| crystal | symmetry | method | result |
|---|---|---|---|
| rock-salt BaSe | Fm-3m | PET-OMat-S (machine-learned potential) | unit cell volume (8 atoms) 299.1 Å³; volume per atom 37.38 Å³ |
| rhombohedral barium strontium zirconium oxide BaSrZr2O6 | R3m | PBE | unit cell volume (hexagonal axes) 445.8 Å³; number of formula units Z 3 |
| orthorhombic V-Pd compound V2Pd | Fmmm | PBEsol | cell volume 161.8 Å³; number of formula units Z 4; volume per atom 13.48 Å³ |
| trigonal Cd3SeTe2 | P-3m1 | r²SCAN | volume of the unit cell (12 atoms) 316.8 Å³ |
| rhombohedral AlIn4NP4 | R3m | PET-OMat-S (machine-learned potential) | unit cell volume (hexagonal axes) 695.2 Å³; number of formula units Z 3 |
| cubic NZr | - | r²SCAN | cell volume 96.17 Å³; number of atoms in the cell 8 |
| Bi7O6F9 | Aem2 | r²SCAN | cell volume (88 atoms) 1382 Å³ |
| monoclinic cesium thallium bismuth sulfide CsTlBi2S4 | Pm | r2SCAN+rVV10 | unit cell volume (8 atoms) 232.8 Å³; volume per atom 29.10 Å³ |